When Cu14InGa (P4/mmm, no. 123) is calculated with r²SCAN, the unit cell volume is 195.7 Å³ and the number of formula units Z is 1.
We ran SevenNet-0 (machine-learned potential) on BaCO3 (Imm2) and found that its cell volume V (Z = 2) is 167.9 Å³ and its volume per atom is 16.79 Å³.
We ran BLYP on Mg4AuCu (I422, no. 97) and found that its volume of the conventional unit cell is 240.7 Å³ and its number of formula units Z is 2.
When SrMg2S3 (P-3m1, no. 164) is calculated with r²SCAN, the volume of the unit cell is 123.7 Å³, the number of formula units Z is 1 and the volume per atom is 20.62 Å³.
When Y2CS (P63/mmc, no. 194) is calculated with r²SCAN, the unit cell volume is 153.9 Å³ and the number of formula units Z is 2.
We ran r²SCAN on La2AuZn3 (Pmm2) and found that its unit cell volume is 138.7 Å³ and its number of formula units Z is 1.
We ran RPBE on LaLuO2Cl2 (Imma, no. 74) and found that its cell volume (24 atoms) is 464.5 Å³.
When In2Ga3N2As3 (Imm2, no. 44) is calculated with GGA-PBE, the conventional cell volume (Z = 2) is 405.5 Å³ and the volume per atom is 20.28 Å³.